Computed values

Task: estimate the r2SCAN+rVV10 and r2SCAN result for La$_3$MgAlSe$_7$ (No. 173).
Answer: strongest infrared line 163 cm-1, strongest infrared line's intensity 959 km/mol, total infrared intensity 4065 km/mol and highest polar longitudinal frequency 398 cm-1